Within DFT (PBEsol), Be3Pd2Sc in P6/mmm is found to have a magnetization M of 0.00 Bohr magnetons per atom.
PaOs2Si2 in I4/mmm was studied in DFT (PBEsol), where its magnetization M equals 0.00 Bohr magnetons per atom.
C6Ca in Pm-3m was studied in DFT (PBEsol), where its minimum optical phonon frequency ω_min at the Γ point (imaginary modes negative) equals -821.8 cm-1.
As4La3Sc in Pm-3m was studied in PET-OMAD-S (machine-learned potential), where its E_mix (ref. ScAs and LaAs, both Fm-3m) equals 92.02 meV/atom.